DFT results

Q: What does DFT (r2SCAN) give for ZnCu4Pt5 (space group P4/mmm)?
A: The energy above the convex hull is 22 meV/atom, the energy of cohesion is 4.80 eV per atom, the electronic density of states at the Fermi level N(E_F) is 0.55 per eV per atom, the bare electronic specific heat coefficient γ is 12.9 mJ/(mol K²), the mass density is 15.81 g cm⁻³ and the energy of formation including the spin-orbit interaction is -0.237 eV per atom.

Q: What does DFT (r2SCAN) give for AuPd8Fe2 (space group Immm)?
A: The energy above the convex hull is 67 meV/atom, the energy of cohesion is 4.22 eV per atom, the electronic density of states at the Fermi level N(E_F) is 0.46 per eV per atom, the bare electronic specific heat coefficient γ is 12.1 mJ/(mol K²), the mass density is 11.48 g cm⁻³ and the energy of formation including the spin-orbit interaction is -0.083 eV per atom.

Q: What does DFT (r2SCAN) give for ZnFe2Ta (space group Fm-3m)?
A: The energy above the convex hull is 162 meV/atom, the energy of cohesion is 4.62 eV per atom, the electronic density of states at the Fermi level N(E_F) is 1.15 per eV per atom, the bare electronic specific heat coefficient γ is 10.80 mJ/(mol K²), the mass density is 11.06 g cm⁻³ and the energy of formation including the spin-orbit interaction is 0.066 eV per atom.

Q: What does PET-OMAD-S (machine-learned potential) give for In2Cu2Te3S (space group C2)?
A: The orientation-averaged linear thermal expansion coefficient α_L(300 K) is 7.102 ppm/°C, the Grüneisen constant γ at 300 K is 0.774, the molar heat capacity at constant pressure and 300 K is 192.16 J/(mol K) and the S(298.15 K) is 334.40 J/(mol K).

Q: What does r2SCAN+rVV10, harmonic, at constant volume give for Y5AuTe4 (space group I4/m) (element: Au)?
A: The harmonic vibrational heat capacity at 298 K calculated with r2SCAN is 242 J/(mol K).

Task: estimate the DFT (r2SCAN) result for AgTi2Hf (space group P4/mmm).
Answer: energy above the convex hull 85 meV/atom, energy of cohesion 4.62 eV per atom, electronic density of states at the Fermi level N(E_F) 0.73 per eV per atom, bare electronic specific heat coefficient γ 6.84 mJ/(mol K²), mass density 8.54 g cm⁻³ and energy of formation including the spin-orbit interaction 0.022 eV per atom

Task: estimate the DFT (r2SCAN) result for CuAl5S8 (space group F-43m).
Answer: isochoric molar heat capacity at 50 K 38 J/(mol K), isochoric molar heat capacity at 100 K 130 J/(mol K), isochoric molar heat capacity at 200 K 252 J/(mol K), isochoric molar heat capacity at 298 K 298 J/(mol K), isochoric molar heat capacity at 600 K 336 J/(mol K) and isochoric molar heat capacity at 1000 K 344 J/(mol K)

Q: What does PBEsol+DMFT give for Ni2Se (space group Cmcm)?
A: The Sommerfeld parameter γ is 12.315 mJ/(mol K²).